{"formula": "BaMg2O3", "sg": "Immm", "xc": "HISS", "calculated bandgap energy E_g from HISS [eV]": 5.43, "calculated excess of the smallest direct bandgap over the fundamental bandgap at the HISS level [eV]": 0.34}